r2SCAN run on Y2MgS3 in P-3m1 finished: shear modulus = 48.1 GPa, elastic modulus = 122 GPa, negative ratio of transverse to axial strain = 0.27, ρ = 4.10 g/cm^3, K = 87.9 GPa, Ranganathan–Ostoja-Starzewski anisotropy index = 0.53
r2SCAN+rVV10 run on Ga2TeS4 in I4/m, #87 finished: shear modulus = 26.2 GPa, elastic modulus = 60.2 GPa, negative ratio of transverse to axial strain = 0.15, ρ = 4.07 g/cm^3, K = 26.3 GPa, Ranganathan–Ostoja-Starzewski anisotropy index = 0.66